At the optB88-vdW level, Ba2CuTeO6 in C2/m shows a cell volume V of 582.8 Å³ and a number of atoms in the cell of 40. At the r2SCAN+rVV10 level, ordered Mg0.25Hg0.5Cd0.25Se in #121 shows a cell volume V of 448.8 Å³, a number of atoms in the cell of 16 and a volume per atom of 28.05 Å³. At the GGA-PBE level, YLuAl2O6 in R32 shows a cell volume V (hexagonal axes, Z = 3) of 307.6 Å³ and a volume per atom of 10.25 Å³. At the MS-PBEl level, Heusler YCu2In shows a cell volume V (16 atoms) of 287.9 Å³ and a volume per atom of 18.00 Å³. According to r2SCAN meta-GGA, BaCuZnGa2 in #119 has a cell volume V of 212.5 Å³ and a number of formula units Z of 2. At the r2SCAN+rVV10 level, ordered SnPbSe0.5Te1.5 in #160 shows a cell volume V (hexagonal axes, 24 atoms) of 758.7 Å³ and a volume per atom of 31.61 Å³. According to B3LYP, GdFeO3-type YTiO3 has a cell volume V (Z = 4) of 236.6 Å³. At the SevenNet-0 (machine-learned potential) level, Pd7Se2 in #14 shows a cell volume V of 292.5 Å³, a number of atoms in the cell of 18 and a volume per atom of 16.25 Å³. At the BEEF-vdW level, Ir2CoAl4 in #166 shows a cell volume V (hexagonal axes, Z = 3) of 307.7 Å³. According to vdW-DF3-opt2, TaZnRhAl in #216 has a cell volume V (16 atoms) of 240.5 Å³ and a volume per atom of 15.03 Å³. At the MACE-MPA-0 (machine-learned potential) level, Cr2C in P-31m shows a cell volume V of 87.10 Å³ and a number of formula units Z of 3. According to r2SCAN+rVV10, TeF4 in #19 has a cell volume V (20 atoms) of 283.0 Å³ and a volume per atom of 14.15 Å³. According to GGA-PBEsol, HgZnPb2As4 in I-4 has a cell volume V (16 atoms) of 446.7 Å³ and a volume per atom of 27.92 Å³. At the GGA-PBEsol level, U2Mo3Si4 in #14 shows a cell volume V (18 atoms) of 291.8 Å³. At the r2SCAN meta-GGA level, MoCrB4 in #156 shows a cell volume V (12 atoms) of 103.2 Å³. According to WC, rocksalt YS has a cell volume V (Z = 4) of 162.6 Å³. At the WC level, AuLi3 in Pm-3m shows a cell volume V (Z = 1) of 61.18 Å³. According to r2SCAN+rVV10, Cd3Ga2Se6 in #146 has a cell volume V (hexagonal axes) of 895.0 Å³ and a number of formula units Z of 3. According to PET-OMat-S (machine-learned potential), ordered CdS0.75Se0.25 in #156 has a cell volume V of 216.4 Å³, a number of atoms in the cell of 8 and a volume per atom of 27.05 Å³. According to GGA-PBEsol, SbCuTe2 in #11 has a cell volume V of 229.2 Å³ and a number of atoms in the cell of 8. At the r2SCAN meta-GGA level, V6AuAs in #200 shows a cell volume V of 113.0 Å³ and a number of atoms in the cell of 8. At the r2SCAN+rVV10 level, AgGaP2S6 in Pbca shows a cell volume V of 1807 Å³, a number of atoms in the cell of 80 and a volume per atom of 22.59 Å³. According to GGA-PBE, ThGa2 in #141 has a cell volume V (12 atoms) of 269.0 Å³. According to r2SCAN meta-GGA, NiPd9Zn2 in #123 has a cell volume V of 172.1 Å³, a number of atoms in the cell of 12 and a volume per atom of 14.34 Å³.